* orthorhombic Mg₂AgGa₃ intermetallic in Pmm2: r2SCAN imaginary dielectric function ε_2 (interband only) at 3 eV 10, imaginary dielectric function ε_2 (interband only) at 5 eV 2.8
* rhombohedral Rh₂Bi₃ intermetallic in R3̄c: r2SCAN imaginary dielectric function ε_2 (interband only) at 3 eV 20, imaginary dielectric function ε_2 (interband only) at 5 eV 6.0
* rhombohedral europium vanadium fluoride (EuVF₆) in R3̄: r2SCAN+U imaginary dielectric function ε_2 (interband only) at 3 eV 0.00, imaginary dielectric function ε_2 (interband only) at 5 eV 0.24
* tetragonal Co₄Pd₃ intermetallic in I4/mmm: r2SCAN imaginary dielectric function ε_2 (interband only) at 3 eV 11, imaginary dielectric function ε_2 (interband only) at 5 eV 4.8
* rhombohedral Ag₆Ga₈Sn intermetallic in R3̄: r2SCAN imaginary dielectric function ε_2 (interband only) at 0.5 eV 169, imaginary dielectric function ε_2 (interband only) at 0.75 eV 106, imaginary dielectric function ε_2 (interband only) at 1 eV 86, imaginary dielectric function ε_2 (interband only) at 1.25 eV 62, imaginary dielectric function ε_2 (interband only) at 1.5 eV 40, imaginary dielectric function ε_2 (interband only) at 2 eV 22
* tetragonal Rh₅IrPd₂ intermetallic in I4/mmm: r2SCAN imaginary dielectric function ε_2 (interband only) at 0.5 eV 274, imaginary dielectric function ε_2 (interband only) at 0.75 eV 142, imaginary dielectric function ε_2 (interband only) at 1 eV 79, imaginary dielectric function ε_2 (interband only) at 1.25 eV 51, imaginary dielectric function ε_2 (interband only) at 1.5 eV 41, imaginary dielectric function ε_2 (interband only) at 2 eV 27
* monoclinic barium lanthanum yttrium selenide (Ba₂LaYSe₄) in P2/m: r2SCAN+rVV10 imaginary dielectric function ε_2 (interband only) at 0.5 eV 6.7, imaginary dielectric function ε_2 (interband only) at 0.75 eV 2.6, imaginary dielectric function ε_2 (interband only) at 1 eV 1.3, imaginary dielectric function ε_2 (interband only) at 1.25 eV 0.80, imaginary dielectric function ε_2 (interband only) at 1.5 eV 0.92, imaginary dielectric function ε_2 (interband only) at 2 eV 1.3
* tetragonal Pd₂Au₆Sn intermetallic in P4₂/mnm: r2SCAN imaginary dielectric function ε_2 (interband only) at 3 eV 9.9, imaginary dielectric function ε_2 (interband only) at 5 eV 5.7